InAl3O6 [R3] | PBE | calculated smallest direct gap: 3.599 eV
B₂PSb [R3m], +3% equibiaxial strain in (0001) | LAK | calculated smallest direct gap: 1.327 eV
δ-HAlO₂ [Pmn2₁] | PBEsol | calculated smallest direct gap: 6.106 eV
BC₂P [P222₁], under uniaxial strain of -1.2% in the [100] direction | PBE0@PBE | calculated smallest direct gap: 2.379 eV